Calculated properties

Mg3MnNi8 (No. 160), (02-21) slab
functional: DFT (r2SCAN)
specific surface energy: 1.92 J m-2

Ni2BiSbAs2 (No. 4)
functional: DFT (r2SCAN)
cell parameter a: 6.074 angstrom
b lattice parameter: 6.084 angstrom
length of lattice vector c: 6.077 angstrom
mass density: 8.845 g/cm³
mean nearest-neighbour (NN) spacing: 2.473 angstrom
cell angle beta (conventional cell): 91.42 degrees

YPdCu4 (No. 187)
functional: DFT (r2SCAN)
nearest-neighbour Cu–Cu distance: 2.46 angstrom
d_NN(Pd–Cu): 2.56 angstrom
d_NN(Y–Pd): 2.90 angstrom

Cs4RbKP2 (No. 189)
functional: DFT (r2SCAN)
formation enthalpy: -0.31 eV atom⁻¹

h-BN (P63/mmc), Ca on B's site, in the growth that favours it most
functional: r2SCAN+rVV10 with HSE06 band edges
energy of defect formation with the Fermi level at the gap centre: 5.26 eV

Fe6GeSi (No. 123)
functional: DFT (r2SCAN)
3d orbital population per Fe atom (occupied states): 6.8
barycentre of the filled part of the Fe 3d band referenced to the Fermi energy: -2.67 eV
4s orbital population per Ge atom (occupied states): 1.4
barycentre of the filled part of the Ge 4s band referenced to the Fermi energy: -10.28 eV
4p orbital population per Ge atom (occupied states): 3.3
barycentre of the filled part of the Ge 4p band referenced to the Fermi energy: -4.75 eV

Lu4SiAsSe2 (No. 10), spin-orbit: if heavy
functional: Ziman's formula (on r2SCAN's electron-phonon coupling, with PBEsol's spin-orbit correction)
temperature coefficient of the phonon-limited resistivity at room temperature (r2SCAN, with any spin-orbit correction): 0.360 % per K

Y2Pt2Ga (No. 71)
functional: DFT (r2SCAN)
remark: metallic, and in good metals electrons carry most of the heat
K/G: 3.06
longitudinal wave velocity: 4.14 km s⁻¹
S-wave velocity V_S: 1.97 km s⁻¹
Debye-averaged speed of sound: 2.22 km s⁻¹
T_D: 241 K
minimum lattice contribution to the thermal conductivity: 0.60 W/(m K)